Computed values

## Hf2ZrGaC (Cmcm)
Ziman's formula (on r2SCAN's electron-phonon coupling, with PBEsol's spin-orbit correction) results
rise of the phonon-limited resistivity with temperature at 300 K in r2SCAN, with any correction for spin-orbit coupling: 0.375 % per K